PBE+D3(BJ) run on 3R-tantalum(IV) sulfide, two-dimensional crystal, 2 layers finished: cleaving energy = 0.6 J/m2
r2SCAN+D3(BJ) run on 2H-WSSe, two-dimensional crystal, 3 layers finished: cleaving energy = 0.5 J/m2
PBE+D3(BJ) run on monoclinic ordered W₀.₅Mo₀.₅S₂ in C2/m, no. 12, two-dimensional crystal, 1 layer finished: cleaving energy = 0.5 J/m2
PET-OMAD-S+D3(BJ) (machine-learned potential) run on monoclinic SnSSe in C2/m, no. 12, two-dimensional crystal, 2 layers finished: cleaving energy = 0.5 J/m2
MACE-MPA-0+D3(BJ) (machine-learned potential) run on CdCl2-type nickel(II) iodide, two-dimensional crystal, 1 layer (remark: not the ground state) finished: cleaving energy = 0.3 J/m2
SevenNet-l3i5+D3(BJ) (machine-learned potential) run on monoclinic BiSbTe₃ in P2₁/m, no. 11, two-dimensional crystal, 2 layers finished: cleaving energy = 0.4 J/m2
PBE+D3(BJ) run on orthorhombic ZrMoS₄ in Pmma, no. 51, two-dimensional crystal, 2 layers finished: cleaving energy = 0.5 J/m2
PET-OMAD-S+D3(BJ) (machine-learned potential) run on orthorhombic PbSn₃O₄ in Pmm2, no. 25, two-dimensional crystal, 2 layers finished: cleaving energy = 0.9 J/m2
PBE+D3(BJ) run on rhombohedral YBiTe₃ in R3m, no. 160, two-dimensional crystal, 2 layers finished: cleaving energy = 0.6 J/m2
PBE+D3(BJ) run on TaMoSe2S2 in Cm, sheet, 1 layer finished: cleaving energy = 0.6 J/m2
PBE+D3(BJ) run on trigonal HfSeTe in P3m1, no. 156, two-dimensional crystal, 3 layers finished: cleaving energy = 0.5 J/m2
rVV10 run on monoclinic ZrTiP₂Cl₂ in Pm, no. 6, two-dimensional crystal, 1 layer finished: cleaving energy = 0.3 J/m2
PBE+D3(BJ) run on 1T-vanadium ditelluride, two-dimensional crystal, 2 layers finished: cleaving energy = 0.7 J/m2
PET-OMAD-S+D3(BJ) (machine-learned potential) run on 2H-cadmium(II) iodide in P-3m1, no. 164, two-dimensional crystal, 1 layer finished: cleaving energy = 0.4 J/m2
rev-vdW-DF2 run on SnGeS2 in Pmc21, sheet, 3 layers finished: cleaving energy = 0.6 J/m2
rVV10 run on 3R graphite (carbon), two-dimensional crystal, 2 layers finished: cleaving energy = 0.5 J/m2
MACE-MPA-0+D3(BJ) (machine-learned potential) run on monoclinic PbMnCl₂I₂ in P2/m, no. 10, two-dimensional crystal, 2 layers finished: cleaving energy = 0.2 J/m2
SevenNet-0+D3(BJ) (machine-learned potential) run on tetragonal bismuth chloride oxide, two-dimensional crystal, 1 layer finished: cleaving energy = 0.4 J/m2
PET-OMAD-S+D3(BJ) (machine-learned potential) run on WMoS2Te2 in Cm, sheet, 1 layer finished: cleaving energy = 0.8 J/m2
rev-vdW-DF2 run on orthorhombic GeS in Pnma, sheet, 2 layers finished: cleaving energy = 0.5 J/m2
LAK run on monoclinic palladium selenite (PdSeO₃) in P2₁/m, no. 11, two-dimensional crystal, 1 layer (remark: doubtful: it includes the strain energy of another functional's geometry) finished: cleaving energy = 0.3 J/m2
DFT-LDA run on 1T-TiSe2 in P-3m1, sheet, 3 layers finished: cleaving energy = 0.3 J/m2
rev-vdW-DF2 run on Hf2SnS6 in C2/m, sheet, 2 layers finished: cleaving energy = 0.3 J/m2
PBE+D3(BJ) run on ScSbSeTe2 in R3m, sheet, 3 layers finished: cleaving energy = 0.8 J/m2
DFT-LDA run on MoSeTe in P63mc, sheet, 2 layers finished: cleaving energy = 0.3 J/m2
PET-OMAD-S+D3(BJ) (machine-learned potential) run on Zr2TiS3Se3 in R3, sheet, 1 layer finished: cleaving energy = 0.8 J/m2
r2SCAN+D3(BJ) run on vulcanite copper(II) telluride in Pmmn, no. 59, two-dimensional crystal, 1 layer finished: cleaving energy = 0.4 J/m2
r2SCAN+D3(BJ) run on β-gallium(II) sulfide in P6₃/mmc, no. 194, two-dimensional crystal, 2 layers finished: cleaving energy = 0.3 J/m2
PBE+D3(BJ) run on HgSO4 in Pmn21, sheet, 1 layer finished: cleaving energy = 0.6 J/m2
PBE+D3(BJ) run on rhombohedral antimony(III) telluride (Sb₂Te₃) in R-3m, no. 166, two-dimensional crystal, 3 layers finished: cleaving energy = 0.5 J/m2
PBE+D3(BJ) run on monoclinic TiSnS₄ in P2/m, no. 10, two-dimensional crystal, 4 layers finished: cleaving energy = 0.4 J/m2
DFT-LDA run on rhombohedral GST124 (GeSb₂Te₄) in R3m, no. 160, two-dimensional crystal, 1 layer finished: cleaving energy = 0.3 J/m2